First-principles data

Q: What does r2SCAN meta-GGA give for InNbWN$_4$ (indium niobium tungsten nitride) (P$\bar{1}$)?
A: The magnetic moment is 0.00 μB/formula unit.